DFT results

When a Hg_Al center in cubic double perovskite Sr2AlNbO6 (1-in-4 replacement) is calculated with r2SCAN+rVV10 (remark: doubtful), the M_tot per cell is 1 μB and the maximum spin magnetic moment on a single atom is 0.276 μB. When a Ni_Co center in Pt2Co2SiGe (space group P4mm, #99) (25% Ni-doped) is calculated with r2SCAN+rVV10 (remark: doubtful), the M_tot per cell is 0.124 μB and the maximum spin magnetic moment on a single atom is 0.059 μB. When a Fe_Cu center in Ru2NiCu (space group P4/mmm, #123) (1-in-9 replacement) is calculated with r2SCAN+rVV10 (remark: doubtful: the cells may be in different spin or electronic states, so their differences needn't come from the stated change), the M_tot per cell is 8.573 μB. We ran DFT-PBEsol on a Mn_Cd center (site 1 of 3) in ordered Mg0.4Cd0.6Te (space group Cm, #8) (1-in-9 replacement) and found that its M_tot per cell is 5.001 μB and its maximum spin magnetic moment on a single atom is 4.167 μB. When a H_O center (site 5 of 5) in alpha-NiMoO4 (space group C2/m, #12) (1-in-16 replacement) is calculated with DFT-r2SCAN, the M_tot per cell is 7 μB and the maximum spin magnetic moment on a single atom is 1.652 μB. When a Zn_In center (site 2 of 2) in epsilon-InSe (1-in-16 replacement) is calculated with r2SCAN+D3(BJ) (remark: doubtful: the moment doesn't fit the electron count, so bands are partly filled on this k-mesh), the M_tot per cell is 0.556 μB and the maximum spin magnetic moment on a single atom is 0.039 μB. When V substituting for Sn in Ag2SnSe3 (space group Cm) (1 in 6) is calculated with DFT-r2SCAN, the M_tot per cell is 1 μB and the maximum spin magnetic moment on a single atom is 1.175 μB. We ran DFT-PBEsol on a neutral v_Ga center (site 4 of 6) in InGa6As7 (space group R3m, #160) (calculated in a cell of 42 atoms) (remark: doubtful: it relaxed to a cell whose proportions differ from the given one's by over 8%) and found that its M_tot per cell is 0.835 μB and its maximum spin magnetic moment on a single atom is 0.103 μB.